Computed values

According to PBEsol, cubic Laves phase CaRh$_{2}$ has a unit-cell volume (Z = 8) of 413.7 Å³.
At the PBEsol level, Mg$_{6}$S$_{4}$SeTe (space group No. 156) shows a unit-cell volume of 296.4 Å³, a number of atoms in the cell of 12 and a volume per atom of 24.70 Å³.
According to rSCAN, CaCu$_{2}$SiP (space group No. 107) has a unit-cell volume (10 atoms) of 156.4 Å³.
At the r²SCAN level, Hg3SeS2 (space group Cc) shows a unit-cell volume (Z = 4) of 651.8 Å³.
According to SG4, HgMg$_{2}$Te$_{3}$ (space group No. 44) has a unit-cell volume of 403.9 Å³, a number of atoms in the cell of 12 and a volume per atom of 33.66 Å³.
At the PET-MAD-S 1.6 (machine-learned potential) level, Pd$_{3}$In (space group No. 59) shows a unit-cell volume of 128.3 Å³ and a number of formula units Z of 2.
At the rev-vdW-DF2 level, TiAsS4 (space group P2/m) shows a unit-cell volume (6 atoms) of 117.7 Å³.
At the PBEsol level, Mo$_{6}$NiSe$_{8}$ (space group No. 148) shows a unit-cell volume (hexagonal axes) of 850.2 Å³ and a number of formula units Z of 3.